Computed values

* Fe2TiAl in P4/mmm, #123: r2SCAN meta-GGA net magnetic moment 0.00 μB/formula unit
* Na5YO4 in Immm, #71: HSE06 hybrid DFT net moment 0.00 μB/formula unit
* VPd2Pt5 in Pbam, #55: r2SCAN meta-GGA total spin moment 0.7 μB/formula unit
* ThNiSi in I4_1md, #109: r2SCAN meta-GGA net moment 0.00 μB per formula unit
* MnFe2PtNi8 in Pmm2: r2SCAN meta-GGA (remark: another spin order may be lower) net moment 16.00 μB per formula unit
* NdOI in P4/nmm, #129: PBE+D3(BJ) (remark: other calculations of this phase find no net moment) total spin moment 3.0 μB per formula unit
* Sn3Si3Bi in P3: r2SCAN meta-GGA magnetic moment 0.00 μB/formula unit
* LaOsO4 in P2/c, #13: r2SCAN meta-GGA total magnetic moment 0.00 μB per formula unit
* BiScTe3 in R3m: rev-vdW-DF2 total magnetic moment 0.00 μB per formula unit
* Sc2Os3Si in P63/mmc: r2SCAN meta-GGA (remark: the magnetic order is undecided) magnetic moment 1.5 μB/formula unit
* cubic gadolinium oxide: r2SCAN meta-GGA (remark: the magnetic order is undecided) net magnetic moment 0.00 μB/formula unit
* layered perovskite rubidium tetrafluoromanganate(II): DFT (PBEsol) net moment per formula unit 0.00 μB
* NaScB2O5 in P2_1/c, #14: r2SCAN meta-GGA magnetic moment 0.00 μB per formula unit
* NaNi2AlO6 in Cmcm: r2SCAN+U+rVV10 net moment 0.00 μB/formula unit
* LaMg2Pd in Cmcm: r2SCAN meta-GGA net magnetic moment per formula unit 0.00 μB
* Lu16HfZr15O56 in Cm: r2SCAN meta-GGA total magnetic moment 0.00 μB/formula unit
* K2MgS2 in Ibam, #72: r2SCAN+rVV10 net magnetic moment 0.00 μB/formula unit
* RbAsS6 in Pmn21: r2SCAN+rVV10 total magnetic moment 0.00 μB per formula unit
* ThBeSi in P63/mmc: r2SCAN+rVV10 magnetic moment per formula unit 0.00 μB
* MnVSbO6 in Pbcn, #60: r2SCAN+U net moment 5.00 μB/formula unit
* Ag2TeS3 in P6_3cm, #185: r2SCAN+rVV10 magnetic moment 0.00 μB per formula unit
* sodium cyanate in Ima2, #46: r2SCAN meta-GGA magnetic moment per formula unit 0.00 μB
* BaZnGe in P6_3/mmc, #194: r2SCAN meta-GGA total magnetic moment per formula unit 0.00 μB
* Tl24Mg3CdCl32 in Pm-3m, #221: HSEsol net moment 0.00 μB per formula unit